Calculated properties

At the r2SCAN level, CuTa2Sb3 in #115 shows a volume of the unit cell (6 atoms) of 118.3 Å³.
At the PET-MAD-S 1.6 (machine-learned potential) level, wurtzite InSb in #186 shows a unit cell volume of 139.9 Å³, a number of atoms in the cell of 4 and a volume per atom of 34.97 Å³.
According to r²SCAN+D3(BJ), TaSnS4 in #10 has a cell volume V (Z = 1) of 131.5 Å³ and a volume per atom of 21.92 Å³.
According to r2SCAN, YScIrO6 in P-31c has a unit-cell volume of 229.1 Å³ and a number of formula units Z of 2.
At the r²SCAN+rVV10 level, KCa2Mg2As3 in #166 shows a unit cell volume (hexagonal axes) of 624.5 Å³, a number of formula units Z of 3 and a volume per atom of 26.02 Å³.
According to PBE, Co3SeSn2S in #160 has a unit cell volume (hexagonal axes, Z = 3) of 341.2 Å³.
According to r2SCAN, Hf7N8 in #2 has a volume of the unit cell of 182.4 Å³ and a number of atoms in the cell of 15.
According to r²SCAN+rVV10, Cs2NaBP2 in #12 has a unit cell volume of 748.8 Å³, a number of formula units Z of 4 and a volume per atom of 31.20 Å³.
According to r2SCAN, Sc2PtGe in #225 has a unit-cell volume (Z = 4) of 293.6 Å³.
According to r2SCAN, V4MnNi10 in #71 has a unit-cell volume of 333.9 Å³ and a number of atoms in the cell of 30.
According to PET-MAD-S 1.6+D3(BJ) (machine-learned potential), Al4PAs2Sb in #6 has a unit-cell volume (8 atoms) of 187.6 Å³.
At the r²SCAN+rVV10 level, RaBiO2Br in #141 shows a cell volume V of 957.6 Å³ and a number of atoms in the cell of 40.
At the r2SCAN level, Li4LuSc3C2O4 in C2/m shows a cell volume V of 596.4 Å³ and a number of atoms in the cell of 56.
At the r²SCAN+U+rVV10 level, CsKCoBr4 in #11 shows a volume of the conventional unit cell of 475.6 Å³ and a number of formula units Z of 2.
At the PBE+U level, CuCrF4 in #109 shows a volume of the unit cell of 301.0 Å³ and a number of atoms in the cell of 24.
According to HSE06, K2PdHg2Cl8 in #12 has a unit cell volume (Z = 2) of 762.0 Å³.